Simulation summary

At the r2SCAN meta-GGA level, monoclinic AgRuO4F [C2/m] shows a mean Bader basin volume (Ag) of 17.0 Å³, a mean Bader basin volume (Ru) of 11.7 Å³, a mean Bader basin volume (O) of 16.3 Å³ and a mean Bader basin volume (F) of 17.6 Å³.

At the r2SCAN+rVV10 level, tetragonal KEuCu2Te4 [P4mm] shows a site moments (Eu) of 6.82 μB.

At the HSE06 hybrid DFT level, monoclinic Rb4Mo5O15(SeO3)2·2H2O [C2] shows a calculated least direct gap of 4.12 eV and a calculated band gap with spin-orbit coupling of 4.11 eV.

At the GGA-PBEsol level, cubic Au7Co [Fm-3m] (fixed Ir7Co cell) shows a net moment of 0.1 μB/atom.

According to r2SCAN meta-GGA, tetragonal CaPd4P2 [P42/mnm] has a volume of 16 Å³/atom.

According to GGA-PBEsol, HgZn4Se2Te3 [R3m] (+2.4% uniaxial strain along [11-20]) has a lowest optical phonon at the zone centre (negative if imaginary) of 19.05 cm⁻¹.

At the r2SCAN meta-GGA level, rhombohedral Ca3Sc2(SeO3)6 [R-3c] (at 300 kelvin) shows a lattice thermal conductivity (a) of 1.8 W/(m K), a lattice thermal conductivity (b) of 1.8 W/(m K) and a lattice thermal conductivity (c) of 1.2 W/(m K).

At the GGA-PBEsol level, orthorhombic Mn3Fe2Co(010) surface [Cmm2] (3.9 Å thick) (remark: doubtful) shows a density of states within about 0.2 eV of the Fermi level of 1.121 states/eV per atom, a spin polarisation near the Fermi level of -11.28 % and a largest spin moment on one atom of 2.832 μB.

At the r2SCAN meta-GGA level, tetragonal Pd9Ag2Sb [P4/mmm] shows a reflectance (450 nm) of 59 %, a reflectance (550 nm) of 61 %, a reflectance (633 nm) of 65 % and a reflectance (650 nm) of 66 %.

At the HSE06+D3 level, a 2D sheet of rhombohedral HfZrSnS6 [R3] (2-layer) shows a cleavage energy of 0.2 J/m2.

According to r2SCAN+rVV10, Rb3KNa2Bi2 [P3m1] (at 300 K) has a lattice thermal conductivity of 0.79 W/(m K), an isotopically pure lattice thermal conductivity of 0.79 W/(m K), a lattice thermal conductivity in 100 nm grains of 0.62 W/(m K), a lattice thermal diffusivity of 0.81 mm²/s, an isochoric heat capacity of 0.98 MJ/(m³ K) and a heat capacity weighted anharmonic linewidth percent of frequency of 3.4.

At the r2SCAN+rVV10 level, triclinic C20H32Cl2CuN4O12 [P-1] shows an energy above hull of 261 meV/atom, a cohesive energy of 4.48 eV/atom and a density of 1.69 g/cm³.

According to r2SCAN meta-GGA, Ag3Au2Ge [Imma] has a permittivity at 633 nm (ε1) of -9.8 and a permittivity at 633 nm (ε2) of 18.

At the r2SCAN meta-GGA level, monoclinic Ca2RuSn2 [C2/m] (remark: metallic, and in good metals electrons carry most of the heat) shows a bulk over shear modulus of 2.03, a longitudinal sound speed of 4.25 km/s, a transverse sound speed of 2.32 km/s, a mean sound speed of 2.58 km/s, a Debye temperature of 261 K and a minimum lattice thermal conductivity of 0.57 W/(m K).

At the r2SCAN meta-GGA level, tetragonal MgAg2GeO4 [I-4] shows a lowest optical phonon at the zone centre (negative if imaginary) of 44.65 cm⁻¹.

According to r2SCAN meta-GGA, an Ag contact on Ge(111) has an interface energy of 0.603 J/m².

At the r2SCAN with spin–orbit coupling level, triclinic C14H17N3S [P-1] shows a valence spin splitting of 0.00 meV, a valence spin splitting coefficient α of 0.00 eV Å, a conduction spin splitting of 0.00 meV and a conduction spin splitting coefficient α of 0.00 eV Å.

According to r2SCAN meta-GGA, monoclinic Ta2Se3 [P21/m] (remark: has imaginary modes; without LO-TO splitting) has a top optical phonon of 282 cm-1.

At the r2SCAN+rVV10 with HSE06 band edges level, Cr on Ge's site in BaAg2GeSe4 [I222] (in the growth that favours it most) shows a formation energy with Fermi level at valence band top (charge 0) of 0.85 eV, a formation energy with Fermi level at valence band top (charge -1) of 1.00 eV, a formation energy with Fermi level at valence band top (charge -2) of 1.85 eV and a formation energy with Fermi level at valence band top (charge -3) of 3.10 eV.

At the diffusion Monte Carlo on cohesion (with LDA's fixed nodes) level, trigonal BaMg2Sb2 [P-3m1] shows a cohesive energy by diffusion Monte Carlo of 2.96 eV per atom.

According to r2SCAN meta-GGA, monoclinic CaCuZnMnSe4 [Pm] has a largest atomic moment of 4.25 μB, a magnetisation of 0.00 T and a lead of parallel spins over the best other order of -108 meV per magnetic atom.

According to HSE06 hybrid DFT, monoclinic Ba4AsNI2 [P2/m] has a calculated band gap of 1.6 eV.

According to r2SCAN meta-GGA, tetragonal Hf2WPd [P4/mmm] has a lowest optical phonon at the zone centre (negative if imaginary) of 91.42 cm⁻¹.

According to r2SCAN+U, trigonal MnSnTeO6 [P321] has a gap slope with pressure of -2.6 meV/GPa, a calculated gap slope with log volume of 0.39 eV, a calculated least direct gap slope with log volume of 0.39 eV, a log moment slope with log volume of 0.05 and a hydrostatic bulk modulus of 150 GPa.

According to r2SCAN meta-GGA, monoclinic erbium oxyhydroxide has a mean on site force constant (Er) of 270 N/m, a mean on site force constant (O) of 281 N/m and a mean on site force constant (H) of 285 N/m.

According to r2SCAN+rVV10, orthorhombic ZrSe5 [Cmcm] (remark: has imaginary modes; without LO-TO splitting) has a top optical phonon of 307 cm-1.

According to r2SCAN+rVV10, amorphous C46N30Si24 at 2.791 g/cm³ (remark: a learned potential made the glass) has a harmonic heat capacity (500 K) of 1.06 J/(g K) and a harmonic heat capacity (600 K) of 1.16 J/(g K).

At the HSE06 hybrid DFT level, the O 1s photoelectron line of spinel magnesium orthogermanate shows a binding energy from the valence band top of 526.95 eV.

At the v2-sregTM level, SnGe3 [I-42d] shows a density of states within about 0.2 eV of the Fermi level of 0.009 states/eV per atom.

According to Boltzmann equation in r2SCAN, with Ba's mass set to 87.6, BaY2O4 [Pnma] (temperature: 300, mass of: Ba, mass: 87.6) has a share of the lattice thermal conductivity that is tunnelling between modes at 300 K by the Boltzmann equation in r2SCAN, with one element's mass changed of 7.78 %, a share of the heat-carrying phonons' scattering that is by four-phonon collisions at 300 K by the Boltzmann equation in r2SCAN, with one element's mass changed of 5.1 %, a free path beyond which half of the heat is carried at 300 K by the Boltzmann equation in r2SCAN, with one element's mass changed of 31.9 nm, a lattice thermal conductivity along a at 300 K by the Boltzmann equation in r2SCAN, with one element's mass changed of 4.51 W/(m K), a lattice thermal conductivity along b at 300 K by the Boltzmann equation in r2SCAN, with one element's mass changed of 9.39 W/(m K) and a lattice thermal conductivity along c at 300 K by the Boltzmann equation in r2SCAN, with one element's mass changed of 4.05 W/(m K).

At the r2SCAN meta-GGA level, orthorhombic Ba2B2O5 (barium pyroborate) [Immm] shows a nearest neighbours (B–O) of 1.37 Å and a nearest neighbours (Ba–O) of 2.68 Å.

According to r2SCAN meta-GGA, rhombohedral GaF3 (gallium fluoride) [R-3c] has a mean linear thermal expansion (100 K) of 8.5 ppm/K, a mean linear thermal expansion (200 K) of 16.1 ppm/K, a mean linear thermal expansion (300 K) of 19.1 ppm/K, a mean linear thermal expansion (400 K) of 20.0 ppm/K, a mean linear thermal expansion (500 K) of 21.0 ppm/K and a mean linear thermal expansion (700 K) of 22.0 ppm/K.